Computed values

[PET-MAD-S 1.6 (machine-learned potential)] CsAuF6 (R-3m): volume per atom = 19 Å³ per atom
[PBE0] alpha-Al2O3 (R-3c, rhombohedral), Y_Al–C_Al pair (remark: C_Al–Y_Al(-3) can rearrange into a lower defect; C_Al–Y_Al(-3) is lower with its parts further apart; C_Al–Y_Al(-3) has rearranged away from the named sites): E(-/3-) - E_VBM = 6.48 eV